With DFT-r2SCAN, we obtain for Mg₅AuZn₄ in P4/mmm, No. 123 an absorption of a small sphere in water (400 to 700 nm) of 7.8 μm²/μm³ and an absorption of a small sphere in water (700 to 1350 nm) of 1.1 μm²/μm³.